Within r²SCAN, ReRb2O4 [#12] is found to have an electron mass (along b) of 3.2 m_e, an electron mass (at 21° from the normal to the ab plane) of 10 m_e and an electron mass (at 2° from [10−1]) of 13 m_e.